First-principles data

crystal  symmetry  method  centre of the most intense infrared absorption band [1/cm]  absolute infrared intensity of the most intense band [km/mol]  total intensity of the IR-active modes [km/mol]  maximum polar LO phonon wavenumber [1/cm]
LaHfTaO6  P-31c  DFT (r2SCAN)  395  3414  10394  687
CoAgF₅  C2/c  r²SCAN+U and HSE06  550  1121  2752  689
RuTiBiO₆  P312  r²SCAN and HSE06  390  5895  16885  716
CuLaBaO₃  Cmcm  DFT (r2SCAN)  320  804  3710  710
RuP₃O₉  P1̄  r²SCAN and HSE06  918  1931  11883  1285
ThOTe  P4/nmm  DFT (r2SCAN)  270  1422  2627  549
PdY₂BaO₅  P4/mbm  DFT (r2SCAN)  597  1430  7274  710
CrBa₂O₃F  P4/nmm  r²SCAN+U and HSE06  363  2009  4657  643
In2AlAsSe3  Cm  r²SCAN+rVV10 and r²SCAN  328  311  1633  429
CuNb2O6  Pbcn  PBEsol+U  679  1778  12417  901
Zn₂MgN₂  P3̄m1  DFT (r2SCAN)  419  2829  4802  611
InGa2Te3  C2/m  r²SCAN+rVV10 and r²SCAN  170  140  644  242
CuCo₂As₂O₈  P1̄  r²SCAN+U and HSE06  768  1239  6667  911
InGaCr2O6  R3  r²SCAN+U and HSE06  497  2953  7775  711
Ca3Mg2Cu2Sb4  P-3m1  r²SCAN+rVV10 and r²SCAN  163  926  2900  266
ScFeBa₂O₆  Fm3̄m  r²SCAN+U and HSE06  211  10308  15724  658